DFT results

According to r2SCAN+rVV10, the hexagonal SrAg5(0001)/trigonal La2O3(0001) interface has a minimum interfacial distance of 2.44 Å and an interface dipole potential step ΔV of 0.79 eV. According to r2SCAN, BiO7Ti8 in Cmmm has a Bi 6s partial density of states at the Fermi level per eV per Bi atom of 0.014, a Bi 6p partial density of states at the Fermi level per eV per Bi atom of 0.12, a Ti 3d partial density of states at the Fermi level per eV per Ti atom of 0.79 and an O 2p partial density of states at the Fermi level per eV per O atom of 0.053.